BeZnSnSiAs₄ in I4̄ | r²SCAN-L | unit-cell volume (Z = 2): 353.3 Å³